Calculated properties

[PBE] WNbTa2O8 (#10): unit cell volume (12 atoms) = 142.0 Å³
[PBE] fcc Ca (#225): volume of the conventional unit cell (4 atoms) = 168.8 Å³
[r2SCAN] RhKTe2 (#160): unit-cell volume (hexagonal axes, 12 atoms) = 339.3 Å³, volume per atom = 28.28 Å³
[PBEsol] Pt2Si (P-62m): unit cell volume (Z = 3) = 129.3 Å³, volume per atom = 14.37 Å³
[PBEsol] TiO2 (#62): volume of the conventional unit cell (12 atoms) = 198.5 Å³, volume per atom = 16.54 Å³
[PBEsol] MgZnO2 (P4/mmm): conventional cell volume (4 atoms) = 38.19 Å³, volume per atom = 9.548 Å³
[PBE] PbCdPt2Ce2 (#8): unit cell volume (Z = 2) = 297.1 Å³
[r2SCAN+rVV10] Os2SiS3 (#2): cell volume = 187.8 Å³, number of atoms in the cell = 12
[LDA] PtCoSi4 (#123): cell volume V (Z = 1) = 83.32 Å³
[r2SCAN+U] Sr4Fe2O7 (C2/m): volume of the unit cell = 370.2 Å³, number of atoms in the cell = 26
[optB86b-vdW] MoNb5 (#65): volume of the unit cell (Z = 2) = 210.3 Å³
[r2SCAN] VGaO4 (#74): unit cell volume (Z = 4) = 244.1 Å³
[r2SCAN+D4] GaAl2InAsP3 (#6): unit-cell volume = 176.5 Å³, number of atoms in the cell = 8
[rev-vdW-DF2] TaGe2Sb (P3m1): cell volume V = 296.1 Å³, number of atoms in the cell = 12
[rigid-ion Morse (force field)] Ba4Zr3TiO12 (Im-3m): unit-cell volume = 571.4 Å³, number of atoms in the cell = 40, volume per atom = 14.29 Å³
[r2SCAN+rVV10] AlTlOS (#29): unit cell volume (16 atoms) = 318.1 Å³